Simulation summary

TbPtSb (space group F-43m) | r²SCAN | number of electrons in occupied 5p states per Sb atom 3.6 | VBM-referenced center of mass of the occupied Sb 5p partial DOS -3.41 eV
La2NiIr3As4 (space group P-4m2, No. 115) | r²SCAN | number of electrons in occupied 5d states per Ir atom 8.0 | Ir 5d-band center vs. EF (occupied states) -3.18 eV | number of electrons in occupied 4s states per As atom 1.5 | As 4s-band center vs. EF (occupied states) -12.05 eV | number of electrons in occupied 4p states per As atom 3.5 | As 4p-band center vs. EF (occupied states) -4.53 eV
Co5Rh (space group Cmmm) | r²SCAN | number of electrons in occupied 3d states per Co atom 7.7 | Co 3d-band center vs. EF (occupied states) -2.93 eV | number of electrons in occupied 4d states per Rh atom 8.4 | Rh 4d-band center vs. EF (occupied states) -3.24 eV
ScV2Al4 (space group I4/mmm, No. 139) | r²SCAN | number of electrons in occupied 3d states per Sc atom 1.9 | Sc 3d-band center vs. EF (occupied states) -1.68 eV | number of electrons in occupied 3d states per V atom 4.0 | V 3d-band center vs. EF (occupied states) -1.48 eV | number of electrons in occupied 3p states per Al atom 2.4 | Al 3p-band center vs. EF (occupied states) -3.08 eV